Computed values

Compound	Space group	System	Theory	Result
Sn3Rh2Ti3	P-62m	-	r2SCAN	Ti 3d contribution to N(EF) in states per eV per Ti atom 1.11; Rh 4d contribution to N(EF) in states per eV per Rh atom 0.43; Sn 5s contribution to N(EF) in states per eV per Sn atom 0.045; Sn 5p contribution to N(EF) in states per eV per Sn atom 0.25
Al4SnSe7	Pc	Mg on Al's site, site 2a at 0.5 0.07 0.0, in the growth that favours it most	r2SCAN+rVV10 with HSE06 band edges	defect formation energy ΔHD,q (q = +1, EF = EV) 0.91 eV; defect formation energy ΔHD,q (q = 0, EF = EV) 1.14 eV; defect formation energy ΔHD,q (q = -1, EF = EV) 1.87 eV